First-principles data

CO₂ in Pbcn, no. 60 was studied in HSE06+D3, where its unit cell volume equals 189.4 Å³ and its number of formula units Z equals 4.

Within r²SCANh, Rb₂Ge₂S₅ in C2/c, no. 15 is found to have a unit cell volume of 2146 Å³ and a number of formula units Z of 8.

Within PET-OMat-S (machine-learned potential), Cu₂Ag₄GaSn in Amm2, no. 38 is found to have a unit cell volume of 270.5 Å³, a number of atoms in the cell of 16 and a volume per atom of 16.91 Å³.

Si₃B₂C₃S₂ in P3m1, no. 156 was studied in r²SCAN+rVV10, where its unit cell volume equals 118.2 Å³ and its number of formula units Z equals 1.

double perovskite Sr₂MgWO₆ in I4/m, no. 87 was studied in r²SCAN, where its unit cell volume (Z = 2) equals 247.4 Å³.

Within r²SCAN, LaAlSi in I4₁md, no. 109 is found to have a unit cell volume (Z = 4) of 275.4 Å³.

K₂ReN₃ in Cmcm, no. 63 was studied in r²SCAN+rVV10, where its unit cell volume (24 atoms) equals 393.8 Å³.

Within HISS+SOC, Ga4Al2N4SbP in Cm is found to have a unit cell volume of 343.8 Å³, a number of formula units Z of 2 and a volume per atom of 14.33 Å³.